Simulation summary

Calculations on Mg3HfPt2 (Pmc2_1, no. 26) with r²SCAN yield an electronic density of states at the Fermi level N(EF) of 0.47 per eV per atom.
With r²SCAN, we obtain for Ca3Ag4Zn4 (C2/m) an electronic density of states at the Fermi level N(EF) of 0.46 per eV per atom.
With r²SCAN, we obtain for ZrTaAs (I4/mmm) an electronic density of states at the Fermi level N(EF) of 0.45 per eV per atom.
Calculations on Ta4SiC2P (P-6m2, no. 187) with r²SCAN yield an electronic density of states at the Fermi level N(EF) of 0.25 per eV per atom.
Calculations on V3AlC (Pnma, no. 62) with r²SCAN yield an electronic density of states at the Fermi level N(EF) of 0.74 per eV per atom.
With r²SCAN, we obtain for MgAg9Al2 (P4/mmm) an electronic density of states at the Fermi level N(EF) of 0.27 per eV per atom.
Calculations on Cr5Rh6Si (Immm, no. 71) with r²SCAN yield an electronic density of states at the Fermi level N(EF) of 0.65 per eV per atom.
Calculations on YPdAg2 (Cmcm, no. 63) with r²SCAN yield an electronic density of states at the Fermi level N(EF) of 0.38 per eV per atom.